BEEF-vdW predicts that CePt [Cmcm, no. 63] has a conventional cell volume (8 atoms) of 194.5 Å³.

DFT-r2SCAN gives InTa2N2 [Amm2] a unit cell volume of 2133 Å³ and a number of formula units Z of 30.

DFT-r2SCAN predicts that CoMn2O5(OH) [Pmn21, no. 31] has a volume of the conventional unit cell (20 atoms) of 164.8 Å³ and a volume per atom of 8.240 Å³.

PBE+D3(BJ) gives alpha-PbO [P4/nmm, no. 129] a cell volume of 81.28 Å³ and a number of atoms in the cell of 4.

HSE12 predicts that Ru8Cu [I4/mmm] has a unit cell volume (Z = 2) of 235.7 Å³.

DFT-PBEsol predicts that SnGeO4 [Pmn21, no. 31] has a cell volume (12 atoms) of 129.5 Å³ and a volume per atom of 10.79 Å³.

r2SCAN+U predicts that Ni2Co(PO4)2 [P21, no. 4] has a cell volume V of 282.6 Å³ and a number of formula units Z of 2.

GFN1-xTB (tight binding) gives Rh [P63/mmc, no. 194] a cell volume of 57.25 Å³ and a number of atoms in the cell of 4.

DFT-PBEsol predicts that rutile HfO2 has a unit cell volume of 74.02 Å³, a number of atoms in the cell of 6 and a volume per atom of 12.34 Å³.

DFT-PBE predicts that Al2PSb [P4/mmm] has a cell volume V of 81.90 Å³ and a number of formula units Z of 1.

DFT-PBEsol gives Al4NP2Sb [P1, no. 1] a conventional cell volume (16 atoms) of 320.4 Å³.

GFN1-xTB (tight binding) predicts that MnP-type NiSi [Pnma] (remark: doubtful: it relaxed to a cell whose proportions differ from the given one's by over 8%) has a unit cell volume (8 atoms) of 111.3 Å³.